| Formula | Space group | System | Theory | Remark | Result | experiment |
|---|---|---|---|---|---|---|
| CuScZrS4 | Imma | at 600 K | r2SCAN | - | 50% quantile of the κL-weighted phonon frequency distribution for a 100 nm grain size 53 1/cm; 90% quantile of the κL-weighted phonon frequency distribution for a 100 nm grain size 149 1/cm | - |
| Na3Sr2PaSe6 | C2/m, #12 | - | r2SCAN+rVV10 | - | m*_DOS (electrons) 24 m_e; electron effective density of states (Nc) at 300 K 3e+21 cm^-3; energy distance from the lowest conduction band to the next 0.14 eV; mh* 1.6 m_e; valence-band density-of-states effective mass 4.0 m_e; hole effective density of states (Nv) at 300 K 2e+20 cm^-3 | - |
| Sc5Sn2 | C2/c | - | r2SCAN | - | calculated band gap Eg 0.00 eV | - |
| CsPbPSe4 | P21/m, #11 | - | r2SCAN+rVV10 | - | energy above the ground-state hull 0.0 meV atom⁻¹; cohesive energy 3.31 eV/atom; density 5.24 g/cc; formation energy per atom including spin-orbit coupling -0.667 eV/atom | CsPbPSe4 (orthorhombic, Pnma): density = 5.226 g/cm³ (calculated from X-ray cell) |
| CaMgMnO4F | C2/c, #15 | - | HSE06 | - | calculated minimum direct band gap 3.59 eV | - |
| BaSrS2O6 | R-3 | - | PBEsol | - | atomic volume 16.8 Å³ per atom | - |
| amorphous Si0.66Zn0.34Ox | - | - | r2SCAN+rVV10 | a learned potential made the glass | Cahill–Pohl κ_min at 300 K 0.92 W/(m·K); κ_min (Cahill-Pohl, high-T limit) 1.0 W/(m·K); longitudinal speed of sound 4.91 km/s; vT 2.90 km/s | - |
| WMo | - | (111) slab, ca. 7 Å thick, outermost tungsten exchanged for tantalum | HISS | - | E_vac − EF 3.65 eV | - |